Calculated properties

Au2AgZn (space group P4/mmm) was studied in SevenNet-l3i5 (machine-learned potential), where its volume of the conventional unit cell (4 atoms) equals 68.59 Å³ and its volume per atom equals 17.15 Å³.
Within r2SCAN0, ZnSiSbP (space group I2_12_12_1) is found to have a cell volume V of 362.9 Å³ and a number of formula units Z of 4.
cubic antiperovskite Li3HS was studied in r2SCAN+D4, where its cell volume V equals 53.85 Å³ and its number of atoms in the cell equals 5.
Sn3SiGe (space group R3m) was studied in r2SCAN+D3(BJ)-ATM, where its conventional cell volume (hexagonal axes, 30 atoms) equals 872.3 Å³ and its volume per atom equals 29.08 Å³.
MgNiN (space group P-6m2) was studied in r2SCAN, where its cell volume V equals 40.77 Å³, its number of formula units Z equals 1 and its volume per atom equals 13.59 Å³.
Within PBEsol, SrMg2As2 (space group P-3m1) is found to have a unit cell volume of 123.1 Å³, a number of formula units Z of 1 and a volume per atom of 24.61 Å³.
Within revPBE+D3, barium zinc tungstate (Ba2ZnWO6) (space group Fm-3m) is found to have a cell volume V (40 atoms) of 541.6 Å³ and a volume per atom of 13.54 Å³.
infinite-layer SrCuO2 was studied in OFR2, where its unit cell volume (Z = 1) equals 52.21 Å³.
Within r2SCAN, Ti9Sn2Si2C6 (space group R-3m) is found to have a conventional cell volume (hexagonal axes, Z = 3) of 767.2 Å³.
Within r2SCAN, AlB2-type tantalum diboride is found to have a unit-cell volume (3 atoms) of 27.43 Å³.
Within PBEsol, Fe4Cu3Pt2 (space group Imm2) is found to have a cell volume (18 atoms) of 221.3 Å³ and a volume per atom of 12.30 Å³.
RbAgNi2F6 (space group P4/mmm) was studied in r2SCAN+U, where its conventional cell volume equals 129.4 Å³ and its number of formula units Z equals 1.
Zn2VO(PO4)2 (space group I4cm) was studied in r2SCAN+U, where its conventional cell volume (Z = 4) equals 720.2 Å³ and its volume per atom equals 12.86 Å³.
Within r2SCAN, Al2Ga2P3As (space group Cm) is found to have a cell volume of 335.6 Å³ and a number of formula units Z of 2.
Within EAM (force field), Fe3Co4Ni5 (space group Pmm2) is found to have a cell volume of 134.0 Å³ and a number of atoms in the cell of 12.
Within SCAN+rVV10, ZrTa2C2 (space group Immm) is found to have a unit-cell volume (10 atoms) of 137.8 Å³ and a volume per atom of 13.78 Å³.
Within MACE-MPA-0 (machine-learned potential), Al3GaN4 (space group Pm-3m) is found to have a conventional cell volume of 69.88 Å³ and a number of atoms in the cell of 8.
silver (Ag) (space group I4/mmm) was studied in r2SCAN, where its unit cell volume (2 atoms) equals 34.93 Å³.
Nb3WMo6 (space group P2_1/m) was studied in r2SCAN, where its cell volume V equals 325.6 Å³ and its number of formula units Z equals 2.
zirconium disulfide (ZrS2) (space group R-3m) was studied in HSE06+D3(BJ), where its unit cell volume (hexagonal axes, Z = 9) equals 582.1 Å³.
Within PBE, CoNiGeSi (space group Pm) is found to have a volume of the conventional unit cell of 102.2 Å³ and a number of atoms in the cell of 8.
Within PBEsol, NbMo2RuN4 (space group P3m1) is found to have a cell volume (8 atoms) of 80.06 Å³.
ScAuC2 (space group Amm2) was studied in PBEsol, where its unit cell volume equals 105.3 Å³ and its number of formula units Z equals 2.
Al3Ga3P2As4 (space group Cm) was studied in GFN1-xTB (tight binding), where its unit cell volume (24 atoms) equals 537.8 Å³.
Y3Ga2SnGe (space group Cm) was studied in HSEsol, where its unit cell volume equals 318.1 Å³ and its number of atoms in the cell equals 14.
Within PBEsol, ThBiTe (space group P4/nmm) is found to have a unit cell volume (6 atoms) of 180.9 Å³ and a volume per atom of 30.15 Å³.
ScPdSi (space group P-6m2) was studied in HSE06, where its cell volume V (6 atoms) equals 99.07 Å³.
Ti2AuNi3Al2 (space group P-4m2) was studied in r2SCAN-L, where its unit cell volume (Z = 1) equals 109.1 Å³ and its volume per atom equals 13.64 Å³.
Within MS-PBEl, LuHOS (space group P2_1/m) is found to have a volume of the unit cell of 118.7 Å³ and a number of formula units Z of 2.
Within MACE-MPA-0 (machine-learned potential), CaRhO2S (space group P4/mmm) is found to have a volume of the conventional unit cell (Z = 1) of 78.60 Å³.
Within LDA, stishovite (SiO2) (space group P42/mnm) is found to have a volume of the unit cell of 45.63 Å³, a number of atoms in the cell of 6 and a volume per atom of 7.605 Å³.
Cu2CdSiS4 (space group I-42m) was studied in PBEsol, where its unit cell volume (16 atoms) equals 298.3 Å³ and its volume per atom equals 18.64 Å³.